{"compound": "Hf₄Te₃Se₅", "space_group": "R3m", "method": "Boltzmann transport with scattering in proportion to the density of states (r2SCAN's bands fitted to HSE06's, with spin-orbit coupling)", "Seebeck coefficient S at 300 K and zero doping for a scattering rate proportional to the density of states [μV/K]": 32, "thermoelectric power for 10²⁰ electrons/cm³ at 300 K assuming a relaxation time inversely proportional to the density of states [μV/K]": -22, "p-type Seebeck coefficient S (10²⁰ cm⁻³, 300 K, DOS-proportional scattering) [μV/K]": 0.0}